Q: What does DFT-r2SCAN give for AlSrH5 (Pbcm) (600 K)?
A: The median free path (heat carriers) is 15 nm, the median speed (heat carriers) is 2.9 km/s and the median lifetime (heat carriers) is 4.8 ps.

Task: estimate the DFT-r2SCAN result for GaNiS2 (I212121) (300 K).
Answer: median free path (heat carriers) 28 nm, median speed (heat carriers) 2.5 km/s and median lifetime (heat carriers) 10 ps

Q: What does DFT-r2SCAN give for B8 aluminium arsenide (300 K)?
A: The median free path (heat carriers) is 7.5 nm, the median speed (heat carriers) is 2.9 km/s and the median lifetime (heat carriers) is 2.6 ps.

Task: estimate the DFT-r2SCAN result for CrO(SeO4) (P-1) (at 600 K).
Answer: median free path (heat carriers) 3.0 nm, median speed (heat carriers) 3.2 km/s and median lifetime (heat carriers) 1.1 ps

Q: What does r2SCAN+rVV10 give for Au6Cs4S5 (P31m) (300 K)?
A: The median free path (heat carriers) is 10 nm, the median speed (heat carriers) is 1.1 km/s and the median lifetime (heat carriers) is 8.8 ps.

Task: estimate the r2SCAN+U result for BaCrP2O8 (C2/m) (300 K).
Answer: median free path (heat carriers) 5.6 nm, median speed (heat carriers) 2.8 km/s and median lifetime (heat carriers) 2.4 ps